Simulation summary

* CsCrVCl6(11-20) slab [P312, No. 149], 9.3 Å film: DFT-r2SCAN surface energy σ 0.31 J m-2
* BaTaO3 [Pm-3m], (100) surface: r²SCAN+rVV10 surface energy σ 1.52 J m-2
* RuPt [R-3m], (0001) surface: DFT-r2SCAN surface energy σ 1.19 J m-2
* La6Ni6P16S(21-31) slab [R3m, No. 160], no spin: DFT-r2SCAN surface energy σ 1.13 J m-2